Within GFN1-xTB (tight binding), Nb$_{2}$S$_{3}$ (P2$_{1}$/m, #11) is found to have a unit cell volume (Z = 2) of 167.2 Å³.
Within r2SCAN+U, Ag3FeV2O8 (C2/c) is found to have a unit cell volume of 718.5 Å³ and a number of atoms in the cell of 56.
CsLi$_{2}$AsO$_{4}$ (I$\bar{4}$2m, #121) was studied in PBEsol, where its unit cell volume (Z = 2) equals 233.9 Å³ and its volume per atom equals 14.62 Å³.
PbCdTe$_{2}$ (P3m1, #156) was studied in MACE-MPA-0 (machine-learned potential), where its unit cell volume equals 170.0 Å³ and its number of formula units Z equals 1.
Within r2SCAN, TlInBr$_{2}$ (R$\bar{3}$m, #166) is found to have a unit cell volume (hexagonal axes, 12 atoms) of 442.6 Å³.
Mg3Zn5Ge4 (P-43m) was studied in LDA, where its unit cell volume equals 217.7 Å³, its number of atoms in the cell equals 12 and its volume per atom equals 18.14 Å³.
Within r2SCAN+D4, In$_{4}$Te$_{3}$ (tetraindium tritelluride) (Pnnm, #58) is found to have a unit cell volume (Z = 4) of 910.3 Å³ and a volume per atom of 32.51 Å³.
Within HSE06, Ba$_{3}$V$_{2}$O$_{7}$ (I4/mmm, #139) is found to have a unit cell volume (24 atoms) of 333.6 Å³.
Within r2SCAN+rVV10, Cs$_{2}$SrGeBr$_{6}$ (Fm$\bar{3}$m, #225) is found to have a unit cell volume (Z = 4) of 1494 Å³ and a volume per atom of 37.35 Å³.
Pd$_{6}$Au$_{5}$Ag (P2/m, #10) was studied in HSE06, where its unit cell volume equals 194.2 Å³, its number of formula units Z equals 1 and its volume per atom equals 16.18 Å³.
Within PBEsol, wurtzite indium antimonide is found to have a unit cell volume (4 atoms) of 138.5 Å³.
SiGe3 (R3m) was studied in GFN1-xTB (tight binding), where its unit cell volume (hexagonal axes) equals 569.4 Å³ and its number of formula units Z equals 6.
Within LDA, Al$_{2}$SnO$_{5}$ (Cmcm, #63) is found to have a unit cell volume of 347.3 Å³, a number of atoms in the cell of 32 and a volume per atom of 10.85 Å³.
Within B3LYP, KF (potassium fluoride) (Fm$\bar{3}$m, #225) is found to have a unit cell volume of 157.0 Å³ and a number of atoms in the cell of 8.
TaW5Nb2 (I4/mmm) was studied in HSE06, where its unit cell volume (16 atoms) equals 262.8 Å³.
Cs$_{2}$TlSbI$_{6}$ (R$\bar{3}$, #148) was studied in r2SCAN+rVV10, where its unit cell volume (hexagonal axes, 30 atoms) equals 1417 Å³.